Calculated properties

## CaY2Se3 in Immm
r2SCAN results
formation energy per atom: -2.10 eV/atom

## Sr2CaNbO6 in #12
r2SCAN results
Curie point: 102 K
magnetic transition temperature from mean-field theory (MFT): 159 K
Weiss temperature: 156 K
energy span of the magnon dispersion: 860 meV

## BaGeWO6 in #163
r2SCAN results
CBM effective mass: 0.96 mₑ

## CoAgCu2Al6 in P3m1
PBEsol results
stiffness matrix element C33: 275.8 GPa
stiffness matrix element C44: 72.50 GPa
Hill-averaged Poisson ratio: 0.241
polycrystalline longitudinal sound velocity: 6.572 km s⁻¹
transverse elastic wave velocity in the polycrystal: 3.840 km s⁻¹
Debye characteristic temperature from elastic data: 516.5 K